{"formula": "SrPd2Tl2", "sg": "I4/mmm", "xc": "PBEsol", "magnetic moment [μB/formula unit]": 0.00}
{"formula": "FeCoNi", "sg": "Imm2", "xc": "LDA", "magnetic moment per formula unit [μB]": 3.98}
{"formula": "BeNiF6", "sg": "R-3", "xc": "r2SCAN+rVV10", "net magnetic moment [μB/formula unit]": 0.00}
{"formula": "TlInI2", "sg": "Pmma", "xc": "r2SCAN+rVV10", "total magnetic moment [μB/formula unit]": 0.00}
{"formula": "VReBr6", "sg": "P-31m", "xc": "r2SCAN+U", "magnetic moment [μB/formula unit]": 0.00}
{"formula": "Zn5Ga20O2N22", "sg": "Imm2", "xc": "r2SCAN", "net magnetic moment [μB/formula unit]": 0.00}
{"formula": "Pd2InF7", "sg": "P21212", "xc": "r2SCAN", "net moment per formula unit [μB]": 0.00}
{"formula": "LaFe2As2", "sg": "P3221", "xc": "PBE", "remark": "another spin order may be lower", "magnetic moment per formula unit [μB]": 1.02}
{"formula": "Zr3NiSi3", "sg": "Cmcm", "xc": "r2SCAN", "net magnetic moment [μB/formula unit]": 0.00}
{"formula": "Y2CoRhZn", "sg": "Imm2", "xc": "r2SCAN", "net moment m per formula unit [μB]": 0.00}
{"formula": "IrCu3", "sg": "P63/mcm", "xc": "r2SCAN", "remark": "the magnetic order is undecided", "magnetic moment per formula unit [μB]": 0.00}
{"formula": "NiFe2F8", "sg": "C2/m", "xc": "r2SCAN+U", "magnetic moment [μB/formula unit]": 8.00}
{"formula": "rammelsbergite (NiAs2)", "sg": "Pnnm", "xc": "PBE", "net moment per formula unit [μB]": 0.00}
{"formula": "Zr2NiPd", "sg": "Amm2", "xc": "r2SCAN", "magnetic moment [μB per formula unit]": 0.00}
{"formula": "FeAu5", "sg": "Cmmm", "xc": "r2SCAN", "remark": "another spin order may be lower", "net magnetisation [μB per formula unit]": 3.37}
{"formula": "Mn6IrNi", "sg": "P4/mmm", "xc": "r2SCAN", "remark": "doubtful; another spin order may be lower", "net moment per formula unit [μB]": 9.57}
{"formula": "Ge(NH3)Br2", "sg": "Cm", "xc": "r2SCAN+D4", "magnetic moment [μB/formula unit]": 0.00}
{"formula": "ScS2", "sg": "P2", "xc": "r2SCAN+rVV10", "total spin moment [μB per formula unit]": 0.00}
{"formula": "CrNi5", "sg": "P-62m", "xc": "LDA", "total spin moment [μB/formula unit]": 0.00}
{"formula": "LaBeO", "sg": "Cmcm", "xc": "vdW-DF3-opt2", "net moment per formula unit [μB]": 0.00}
{"formula": "Li3Ta4S8", "sg": "P-3m1", "xc": "r2SCAN+rVV10", "magnetic moment [μB/formula unit]": 0.00}
{"formula": "LaSb9As", "sg": "P4/nmm", "xc": "PBEsol", "total spin moment [μB/formula unit]": 0.00}
{"formula": "RuCo2Ni", "sg": "P4/mmm", "xc": "SCAN", "remark": "another spin order may be lower", "total magnetic moment per formula unit [μB]": 5.58}
{"formula": "Ti4NiGe3", "sg": "I4/mcm", "xc": "PBEsol", "magnetic moment [μB per formula unit]": 0.20}